cubic MgTaCo2 [Fm-3m]
functional: DFT (LDA)
magnetic moment: 0.00 μB per formula unit

tetragonal LaAu5Zn [I-4m2]
functional: DFT-r2SCAN
magnetic moment: 0.00 μB per formula unit